HSE06 gives cubic NbCoCu4 (F-43m) (+1.5% biaxial strain parallel to (001)) (remark: doubtful: the average over energy may be far from the value at the Fermi level itself, and can even change the other way) a DOS near EF (about ±0.2 eV) of 0.156 states/eV per atom.

PBEsol gives the orthorhombic PuNiC2 (0 1 0) surface (Amm2) (4.5-Å-thick slab) a DOS near EF (about ±0.2 eV) of 2.014 states/eV per atom, a degree of spin polarisation around EF of 79.05 % and a largest local magnetic moment (spin contribution) of 4.449 μB.

r²SCAN+SOC gives monoclinic La3Pt3InGaSn (Pm) (-1.5% biaxial strain parallel to (100)) a DOS near EF (about ±0.2 eV) of 0.558 states/eV per atom.

r²SCAN predicts that Ga4N2AsSb (P3m1) has a DOS near EF (about ±0.2 eV) of 0.202 states/eV per atom.

WC predicts that hexagonal Y3IrAl3SnGe (P-6) has a DOS near EF (about ±0.2 eV) of 0.264 states/eV per atom.

PBEsol gives trigonal HfZrSnSe6 (P3m1) a DOS near EF (about ±0.2 eV) of 0.391 states/eV per atom.

LAK predicts that cubic WV2 (Fd-3m) has a DOS near EF (about ±0.2 eV) of 0.473 states/eV per atom.

LDA gives a film, in (110) orientation, of Nb2IrPd (slab thickness of about 8 Å) a DOS near EF (about ±0.2 eV) of 0.920 states/eV per atom.